First-principles data

bixbyite In2O3 (Ia-3), Ga on In's site next to N on O's site by r2SCAN (remark: the host may rearrange around Ga_In–N_O(+4)) -> E_b for (Ga_{In}-N_{O})⁺⁴ from Ga_{In}⁰ + N_{O}⁺⁴ (isolated defects minus complex) 0.43 eV
In4 P3 Sb1 (P4̄m2, tetragonal), start: r²SCAN, carriers: holes by G0W0@r2SCAN, with spin-orbit coupling where it matters, averaged at 300 K, over all directions -> direction-averaged hole mass from G0W0 0.27 m_e
Pd2 Sc3 Zr1 (P4/mmm, tetragonal), (101) surface plane, film 12.6 angstroms in thickness by PBEsol -> workfunction 3.80 eV
Ga5As3Se3 (Pmm2) by r2SCAN and r2SCAN+rVV10 -> high-frequency dielectric constant 8.92, phonon contribution to the static permittivity 2.83, index of refraction (n) 2.99, birefringence δ 0.044, reflectance R (hν < E_g) 0.248, electronic part of the polarisability (α_el) 45.0 Å³ per formula unit
Ni1 O5 Ti2 (C2/c, monoclinic) by r2SCAN+U -> Néel temperature 7.2 K, mean-field transition temperature T_MF 9.6 K, paramagnetic Curie temperature θ_p -11 K, bandwidth of the spin-wave dispersion 2.7 meV, highest magnon speed 1.3 km s⁻¹, magnon velocity (minimum) 0.94 km s⁻¹
Al4 Nb1 Sc1 (F4̄3m, cubic) by r2SCAN -> B_0 122 GPa
B2 C2 Ca1 (I4/mcm, tetragonal), Si at the B position, in the growth limit that most favours this defect by r2SCAN with HSE06 band edges -> formation energy at the VBM for charge state +1 0.76 eV, formation energy at the VBM for charge state 0 1.73 eV
β-ytterbium borate, temperature: 300 K by r2SCAN -> cutoff frequency for 50% of the phonon heat transport 58 cm⁻¹, cutoff frequency for 90% of the phonon heat transport 151 cm⁻¹
amorphous Zr-W-Ir (28 at.% W and 5 at.% Ir, balance Zr) by r2SCAN (remark: a learned potential made the glass; some cells are partly ordered) -> constant-volume specific heat (harmonic approximation, 500 K) 0.201 J g⁻¹ K⁻¹, constant-volume specific heat (harmonic approximation, 600 K) 0.202 J g⁻¹ K⁻¹
Cs1 K1 Mo1 Se4 (P2₁/m, monoclinic) by r2SCAN with spin–orbit coupling -> hole-band spin splitting 0.00 meV, spin-splitting parameter α of the valence band 0.00 eV Å, conduction-band spin splitting 0.00 meV, k-linear conduction-band spin-splitting coefficient 0.00 eV Å
Cd5 S2 Se3 Sn1 Te1 (Cm, monoclinic), strained +4.5% in shear between [010] and [100] by MACE-MPA-0 (machine-learned potential) -> strain energy E_s 2.733 meV atom⁻¹, shear stress τ 0.355 GPa
La4Rh2Sn (Cc) by r2SCAN -> occupation n_5s per Sn atom 1.4, centre of gravity of the occupied Sn 5s states with respect to the Fermi energy -7.26 eV, occupation n_5p per Sn atom 2.9, centre of gravity of the occupied Sn 5p states with respect to the Fermi energy -1.86 eV
Co2 Cu1 Hf4 Ir1 (R3̄m, rhombohedral) by r2SCAN -> B_0 164 GPa
C₄H₄N₂OS (P2₁/c, monoclinic) by r2SCAN+rVV10 -> hull distance 133 meV atom⁻¹, cohesive energy E_c 4.89 eV per atom, density ρ 1.68 g/cc
cubic MgS(100)/cubic Ge(100) by r2SCAN+rVV10 with HSE06 band edges -> hole barrier from the film into the substrate -2.94 eV, electron barrier from the substrate into the film 0.228 eV
Cs2 I6 In1 Y1 (Fm3̄m, cubic) by r2SCAN+rVV10 -> computed direct gap E_g^dir 2.49 eV, computed E_g (with SOC) 2.42 eV